| Formula | Symmetry | System | Method | Remark | Result |
|---|---|---|---|---|---|
| B4 Gd1 Rh4 | P4_2/nmc | - | r2SCAN | - | Drude plasma frequency 3.54 eV; r.m.s. Fermi speed 3.35 ×10⁵ m/s; ρ·λ 14.6 ×10⁻¹⁶ Ω m²; plasma frequency along the direction where it is lowest 2.96 eV; maximum plasma frequency 3.80 eV; electrical resistivity times electron mean free path (ρ·λ) for transport along the best axis 13.1 ×10⁻¹⁶ Ω m² |
| Al2 Ga1 Lu1 O6 | R3m | - | r2SCAN | - | V/N 10.5 Å³ per atom |
| TiVPtZn | F-43m | - | r2SCAN | - | stiffness coefficient c11 246 GPa; stiffness coefficient c12 138 GPa; stiffness coefficient c44 132 GPa |
| lithium orthothiostannate | Pnma | - | r2SCAN | - | ⟨q_Bader⟩(Li) 0.89 e; ⟨q_Bader⟩(Sn) 1.60 e; ⟨q_Bader⟩(S) -1.29 e |
| B1 Cl3 Rb1 | Pnnm | - | r²SCAN+rVV10 | - | electron m* (∥ a) 0.71 mₑ; electron effective mass along b 0.74 mₑ; effective mass of electrons along the crystallographic c axis 0.87 mₑ |
| C16H28N2NiO8 | P-1 | - | r²SCAN+rVV10 | - | hole effective density of states (Nv) at 300 K 4.6e+20 cm⁻³; energy offset ΔE to the next same-spin valence band 1.05 eV; magnitude of the VBM offset between spin channels 0.84 eV |
| SrPtSbO6 | P312 | at 600 K | r2SCAN | - | 100 × F_cubic/F_harmonic at classical thermal displacements 21; four-phonon share of heat-carrying phonon scattering in per cent 8; percentage contribution of tunneling to thermal conductivity 9 |
| melilite-type Dy2Be2GeO7 | - | - | r2SCAN | signs depend on the cell's orientation | piezoelectric matrix element e14 (stress-charge form) 0.26 C m⁻²; piezoelectric matrix element e36 (stress-charge form) 0.21 C m⁻² |
| cesium praseodymium sulfate | Pnna | - | HSE06 | 4f levels left out | calculated bandgap 7.32 eV |
| Ba1 Mo2 O12 P3 | R-3c | - | r²SCAN+U | - | reflectivity (450 nm) 7 %; reflectivity (550 nm) 8 %; reflectivity (633 nm) 7 %; reflectivity (650 nm) 7 % |
| BeSiAsP | Cc | Ni on Be's site, in the growth that favours it most | r²SCAN with HSE06 band edges | - | formation energy ΔEf with the Fermi level at the center of the bandgap 1.05 eV |
| (10-1)-oriented Ge1 O6 S2 surface | P2_1/c | terminated by O over O and O | r2SCAN | - | E_surf 0.74 J/m2 |